formula  symmetry  system  functional  result
TiCo4Al5  P4/mmm  -  r2SCAN  states at the Fermi level 0.43 per eV per atom
RbSi3BO8  C2  -  HSE06  theoretical band gap 7.0 eV
Sr2TbCu2GaO7  Ima2  -  r2SCAN+U  field gradient Vzz (Sr) -3.23 ×10²¹ V/m²; field gradient's asymmetry (Sr) 0.58; quadrupole coupling size (Sr) 23.8 MHz; highest NQR line (Sr) 3.86 MHz; field gradient Vzz (Cu) -9.81 ×10²¹ V/m²; field gradient's asymmetry (Cu) 0.04
Y2HfC2  P-3m1  -  r2SCAN+D4  density 6.93 g/cm³; states at Fermi level 0.242 per eV per atom
Ni4PdCu  C2/m  -  r2SCAN  nearest neighbours (Ni–Ni) 2.46 Å; nearest neighbours (Ni–Cu) 2.49 Å; nearest neighbours (Ni–Pd) 2.53 Å
interface between Zr5Ge3 and germanium (111)  -  -  r2SCAN with HSE06 band edges  electron barrier 0.455 eV; hole barrier 0.198 eV
Zn3BeS4  R3m  at 300 K  r2SCAN  cubic forces at classical thermal displacements percent of harmonic 19; four phonon percent of heat carrying phonons scattering 11; tunnelling percent of conductivity 2
SrAgAsO4  Cmcm  on the lattice of CaAgAsO4  HSE06  theoretical smallest direct gap 4.178 eV
CdIn4As4Se  R3m  interstitial H  r2SCAN+rVV10 with HSE06 band edges  transition level above valence band (+1/0) 0.43 eV; transition level below conduction band (+1/0) 0.01 eV
Ba3Ti2VO8  P-3m1  -  r2SCAN+U  magnetic moment 0.0 μB/atom
Ag2GeSTe2  P3m1  -  PBEsol  lowest optical phonon at the zone centre (negative if imaginary) -27.94 cm⁻¹
KCrO2  P63/mmc  -  HSE06  theoretical least direct gap 4.97 eV